Calculated properties

Task: estimate the PBEsol result for B2CS [I-42d].
Answer: calculated band gap 1.18 eV

Q: What does PET-OMat-S (machine-learned potential) give for MgHfNiZn [F-43m]?
A: The lowest optical phonon at the zone centre (negative if imaginary) is 115.7 cm⁻¹.

Q: What does r2SCAN give for lithium silver neptunium sulfide (Li2AgNpS4) [P2/m]?
A: The states at the Fermi level per eV per atom of its element (Ag 4d) is 0.20, the states at the Fermi level per eV per atom of its element (Np 6d) is 0.023, the states at the Fermi level per eV per atom of its element (Np 5f) is 0.65 and the states at the Fermi level per eV per atom of its element (S 3p) is 0.23.

Q: What does r2SCAN give for Cu4AlS4 [I-42m]?
A: The mean interband ε2 from 800 to 2500 nm is 1.8.

Task: estimate the r2SCAN result for Rb2SiH5F [I4mm].
Answer: hole mass (harmonic mean over directions) 1.568 m_e, shear modulus (Hill average) 10.13 GPa, Young's modulus (Hill average) 25.93 GPa, elastic constant C11 36.95 GPa and elastic constant C12 12.89 GPa

Q: What does r2SCAN with HSE06 band edges give for an Al-for-Zn substitution in O2SSeSr2Zn2 [P3m1] (defect on 1c at 2/3, 1/3, 0.78, in the growth limit where it forms most readily)?
A: The formation energy with Fermi level at valence band top (charge +1) is 0.51 eV, the formation energy with Fermi level at valence band top (charge 0) is 3.57 eV and the formation energy with Fermi level at valence band top (charge -1) is 7.40 eV.

Task: estimate the r2SCAN+U result for brownmillerite dicalcium ferrite.
Answer: isotropic shear modulus 60.2 GPa, isotropic Young's modulus 158 GPa, isotropic Poisson's ratio 0.309, elastic constant C11 211 GPa, elastic constant C12 94.5 GPa and elastic constant C13 96.1 GPa

Task: estimate the r2SCAN result for α-FeSi2 on Si(111), with segregated Te.
Answer: interface energy 1.48 J/m²